DFT results

We ran the study of a defect (r2SCAN+rVV10, along one configuration coordinate) on Sb on S's site in HgCd3S4 (space group P-43m) and found that its full width at half height of the defect luminescence band at room temperature is 0.32 eV and its Huang-Rhys factor of the defect is 15.5.

We ran the study of a defect (r2SCAN+rVV10, along one configuration coordinate) on a tin dopant on a selenium site in Sb16Se21S3 (space group P-1) and found that its full width at half height of the defect luminescence band at room temperature is 0.31 eV and its Huang-Rhys factor of the defect is 19.7.